formula & space group & theory & remark & magnetic moment per formula unit [μB] \\
\hline
nickel(II) chromite (NiCr$_2$O$_4$) & #227 & vdW-DF3-opt2 & - & 1.00 \\
Hf2ZrGeO8 & I-42m & PBE0 & - & 0.00 \\
Er$_2$GaS & #63 & DFT (r2SCAN) & 4f moments left out & 0.00 \\
La$_2$Zn$_3$Ge & #69 & DFT (r2SCAN) & - & 0.84 \\
CaMnHf$_2$Se$_6$ & #141 & DFT (r2SCAN) & - & 0.00 \\
CoHgPb$_4$ & #97 & DFT-PBE & another spin order may be lower & 1.28 \\
Rb$_2$SrBeH$_6$ & #1 & DFT (r2SCAN) & - & 0.00 \\
Cs$_4$ZrTe$_4$ & #15 & DFT (r2SCAN) & - & 0.00 \\
GdNb$_4$C$_5$ & #166 & DFT (r2SCAN) & - & 6.95 \\
Na$_2$UV$_2$O$_6$ & #12 & r²SCAN+U & - & 6.00 \\
CuHf$_2$O$_5$ & #1 & DFT (r2SCAN) & - & 0.00 \\
Y2PdAu & Fm-3m & DFT-PBE & - & 0.00 \\
NiPt$_5$Zn$_4$ & #123 & DFT-PBEsol & another spin order may be lower & 0.95 \\
ZnIn$_4$P$_4$S & #160 & DFT (r2SCAN) & - & 0.00 \\
Ni$_3$Pt$_4$Cu & #123 & DFT (LDA) & another spin order may be lower & 2.58 \\
TiVFeSb & #216 & DFT (r2SCAN) & - & 3.77 \\